First-principles data

Q: What does PET-OMAD-S (machine-learned potential) give for Sn2In7 (P-31m)?
A: The formation energy is 0.00 eV/atom.